Simulation summary

1. MgHfH3 in Cmcm: PBEsol cell volume (Z = 4) 200.3 Å³, volume per atom 10.01 Å³
2. AgIr$_{2}$Cu$_{21}$ in P2/m: PET-MAD-S 1.6 (machine-learned potential) unit-cell volume (Z = 1) 288.8 Å³
3. TaMnB$_{2}$ in Pnma: r2SCAN volume of the conventional unit cell 155.8 Å³, number of atoms in the cell 16
4. BaPdO$_{3}$ in P6$_{3}$/mmc: MACE-MPA-0 (machine-learned potential) unit cell volume 154.2 Å³, number of atoms in the cell 10, volume per atom 15.42 Å³
5. UPtIn in P-62m: SevenNet-l3i5 (machine-learned potential) cell volume V 197.7 Å³, number of atoms in the cell 9
6. HfNbSi$_{4}$C$_{6}$ in Cm: PBEsol unit cell volume (24 atoms) 281.4 Å³
7. Y$_{2}$Sc$_{3}$AlN$_{6}$ in C2/m: PET-OMAD-S+D3(BJ) (machine-learned potential) unit cell volume 275.7 Å³, number of formula units Z 2
8. ScInAuAl in Pmmm: HSE06 volume of the conventional unit cell (Z = 1) 76.30 Å³, volume per atom 19.07 Å³